Calculated properties

crystal	symmetry	theory	plasma frequency [eV]	rms Fermi velocity [×10⁵ m/s]	resistivity times mean free path [×10⁻¹⁶ Ω m²]	lowest plasma frequency [eV]	highest plasma frequency [eV]	resistivity times mean free path along best axis [×10⁻¹⁶ Ω m²]
Ag2MnV2Te6	#12	r2SCAN+rVV10	1.68	2.91	62.6	1.15	1.91	48.6
Hf4CAs2N	#164	r2SCAN	3.96	5.44	17.5	2.73	4.45	14.3
Pt5AuZn2	#55	r2SCAN	4.51	3.84	10.5	4.09	4.80	9.38
Nb3V2B6	#65	r2SCAN	4.51	5.02	12.7	4.11	4.82	11.6